hexagonal TlAlO2 (space group No. 194) by vdW-DF2 => lowest optical phonon at the zone centre (negative if imaginary) -36.57 cm⁻¹
triclinic H2SeCl (space group No. 1), at 2 GPa by r2SCAN+D3(BJ) => lowest optical phonon at the zone centre (negative if imaginary) 41.58 cm⁻¹
tetragonal Y2N (space group No. 141) by HSE => lowest optical phonon at the zone centre (negative if imaginary) 130.1 cm⁻¹
tetragonal In5P4As (space group No. 119) by GGA-PBEsol => lowest optical phonon at the zone centre (negative if imaginary) 46.33 cm⁻¹, mean lattice thermal conductivity at 300 K 30.52 W/(m K), lattice thermal conductivity across the c axis at 300 K 33.79 W/(m K), mean lattice thermal conductivity at 300 K with a single isotope of each element 30.63 W/(m K)
MoMnFeAl (space group F-43m) by vdW-DF-C09 => lowest optical phonon at the zone centre (negative if imaginary) 216.4 cm⁻¹
tetragonal Cu8Pb (space group No. 139) by SevenNet-0 (machine-learned potential) => lowest optical phonon at the zone centre (negative if imaginary) 55.59 cm⁻¹
Ga5P4As (space group I-4m2) by PET-OMAD-S+D3(BJ) (machine-learned potential) => lowest optical phonon at the zone centre (negative if imaginary) 64.73 cm⁻¹, mean lattice thermal conductivity at 300 K 36.75 W/(m K), lattice thermal conductivity across the c axis at 300 K 42.08 W/(m K), mean lattice thermal conductivity at 300 K with a single isotope of each element 37.99 W/(m K)
orthorhombic BaIn2 (space group No. 74) by GGA-PBEsol => lowest optical phonon at the zone centre (negative if imaginary) 58.73 cm⁻¹